First-principles data

Tb(HSeO$_3$)(SeO$_3$)·2H$_2$O [P2$_1$2$_1$2$_1$] / r²SCAN+rVV10 / mean Bader basin volume (Tb): 13.2 Å³ / mean Bader basin volume (H): 1.7 Å³ / mean Bader basin volume (Se): 16.3 Å³ / mean Bader basin volume (O): 15.7 Å³
chalcopyrite-type ZnGeP$_2$ / r²SCAN+SOC / undoped carriers of each sign (900 K): 1.6e+16 per cm³
Ba$_4$Ir$_3$NbO$_{12}$ [R$\bar{3}$m] / r²SCAN / energy above hull: 0.0 meV/atom / cohesive energy: 5.75 eV/atom / density: 8.48 g/cm³ / formation energy with spin-orbit coupling: -2.260 eV/atom
Sr$_2$Sn [Pnma], neutral Sr vacancy defect (Vac$_{Sr}$), Wyckoff position 4c at (0.15, 0.25, 0.57), Sr-rich limit / r²SCAN / unrelaxed formation energy: 2.79 eV
Ti4Mn2O [Fd-3m] / r²SCAN / density: 5.61 g/cm³ / cohesive energy: 4.93 eV/atom / states at Fermi level: 0.63 per eV per atom
Ca$_3$Pd$_3$Cu$_2$ [Cmcm] / r²SCAN / resistivity times mean free path along worst axis: 23.3 ×10⁻¹⁶ Ω m²
LaUS$_3$ [Pnma] / r²SCAN / net moment: 0.00 μB/atom
Ba$_8$Bi$_5$S [I$\bar{4}$] / r²SCAN+rVV10 / elastic constant (C16): -4.2 GPa
Na$_3$TbY$_2$Te$_6$ [C2/m] / r²SCAN+rVV10 / hole mass (along b): 0.38 m_e / hole mass (along a): 0.38 m_e / hole mass (normal to the ab plane): 2.4 m_e
Ti$_6$O(0001)/GaSb(111)A stack / r²SCAN+rVV10 / shortest distance across: 2.63 Å / interface dipole: 0.992 eV
Fe$_3$Co$_4$Rh [P4/mmm] / r²SCAN / states at the Fermi level per eV per atom of its element (Fe 3d): 0.50 / states at the Fermi level per eV per atom of its element (Co 3d): 0.58 / states at the Fermi level per eV per atom of its element (Rh 4d): 1.11
SnGeSe2 [P21/m] / r²SCAN+rVV10 / bulk modulus: 29 GPa
BaScRhO6 [P-31c], -3% biaxial strain in the (0001) plane, other dimensions held / HSE / net moment: 0.22 μB/atom
jeremejevite (Al$_6$(BO$_3$)$_5$F$_3$), at T = 300 K / r²SCAN / frequency below which heat is carried (50%): 98 cm-1 / frequency below which heat is carried (90%): 262 cm-1
Ag$_2$In$_2$Te$_3$Se [C2] / HSE06+SOC / undoped conductivity over relaxation time (600 K): 0.0012 ×10¹⁸ per Ω m s / undoped conductivity over relaxation time (900 K): 0.031 ×10¹⁸ per Ω m s
ZnPtAs [F$\bar{4}$3m] / N12 / theoretical band gap: 0.00 eV
ScAl3N4 [Cm], interstitial N / r²SCAN with HSE06 band edges / unpaired electrons (charge +3): 0.00 / unpaired electrons (charge +2): 1 / unpaired electrons (charge +1): 2 / unpaired electrons (charge 0): 1 / unpaired electrons (charge -1): 0.00 / unpaired electrons (charge -3): 0.00
BiOBr/ZrSe$_2$ van der Waals heterostructure / HSE06 with r²SCAN's spin-orbit shift / theoretical lower sheet's gap: 1.08 eV / theoretical upper sheet's gap: 3.08 eV
CaCu$_2$S$_2$ [P$\bar{3}$m1], mobile electrons / HSE06+SOC / Seebeck coefficient at 600 K (doping 1e+18 per cm³): -397 μV/K / Seebeck coefficient at 600 K (doping 1e+19 per cm³): -209 μV/K / Seebeck coefficient at 600 K (doping 1e+20 per cm³): -81 μV/K
Ba$_2$Ni$_3$As$_4$ [Fmmm] / r²SCAN / absorption of a small sphere in water (400 to 700 nm): 13 μm²/μm³ / absorption of a small sphere in water (700 to 1350 nm): 2.6 μm²/μm³
ScHf2Ir4Zn [R-3m] / r²SCAN / field gradient Vzz (Sc): -0.20 ×10²¹ V/m² / field gradient's asymmetry (Sc): 0.00 / quadrupole coupling size (Sc): 1.06 MHz / highest NQR line (Sc): 0.228 MHz / field gradient Vzz (Hf): 1.57 ×10²¹ V/m² / field gradient's asymmetry (Hf): 0.00
K$_2$NiP$_2$ [Cmcm], at T = 300 K / r²SCAN / cubic forces at classical thermal displacements percent of harmonic: 23 / four phonon percent of heat carrying phonons scattering: 13 / tunnelling percent of conductivity: 9
MnRh$_2$Al$_3$ [P4/mmm] / MACE-MPA-0 (machine-learned potential) / elastic constant C44: 117.1 GPa / Poisson's ratio (Hill average): 0.232 / longitudinal speed of sound in a polycrystal: 6.006 km/s / transverse speed of sound in a polycrystal: 3.546 km/s / elastic Debye temperature: 493.8 K
Bi$_3$ScO$_6$ [R$\bar{3}$], O vacancy defect (Vac$_{O}$), on the 18f position with (x, y, z) = (0.05, 0.2, 0.39) / r²SCAN with HSE06 band edges (remark: further charges may be stable) / transition level above valence band (+2/0): 2.08 eV / transition level below conduction band (+2/0): 1.39 eV
MoO$_2$ [Pa$\bar{3}$] / PBEsol+DMFT / largest lasting moment of a d shell in the paramagnet: 1.525 μB / largest instantaneous moment of a d shell: 2.104 μB / mass enhancement of the quasiparticles: 4.040
Li$_3$FeHP$_2$O$_8$ [P$\bar{1}$] / r²SCAN+U / electron density of states mass: 30 m_e / effective density of conduction states at 300 K: 4.2e+21 per cm³ / distance to the next conduction band of its spin: 0.05 eV / hole density of states mass: 29 m_e / effective density of valence states at 300 K: 4e+21 per cm³ / distance to the next valence band of its spin: 1.23 eV
4H-SnSe2 [P63mc] / r²SCAN+rVV10 / energy above hull: 0.0 meV/atom / cohesive energy: 3.40 eV/atom / density: 5.82 g/cm³ / formation energy with spin-orbit coupling: -0.439 eV/atom; vs experimental value: SnSe2 (P-3m1): cohesive energy 3.03 eV per atom (heats of formation), formation enthalpy -124.7 kJ/mol (298 K); SnSe2 (trigonal, P-3m1): density 6.01 g/cm³
YHf$_2$Rh$_3$ [P4/mmm] / r²SCAN / volume: 18.3 Å³/atom
Cu$_3$SiS$_4$ [Pmn2$_1$] / HSE / theoretical band gap: 0.00 eV
YMgAu$_4$ [C2/m] / r²SCAN / elastic constant (C11): 181 GPa / elastic constant (C12): 94.1 GPa / elastic constant (C13): 85.6 GPa / elastic constant (C22): 121 GPa / elastic constant (C23): 82.2 GPa / elastic constant (C33): 125 GPa
Ag$_2$HgSiTe$_2$Se$_2$ [C2] / HSE06+SOC / undoped Seebeck coefficient (600 K): -445 μV/K / undoped Seebeck coefficient (900 K): -330 μV/K
Ge$_8$SSe$_5$Te$_2$ [Pm], P replacing Te (P$_{Te}$) (site 2 of 2), 1 out of 4 / rVV10 / theoretical widest gap near the Fermi level: 0.691 eV / theoretical gap between filled and empty levels: 0.000 eV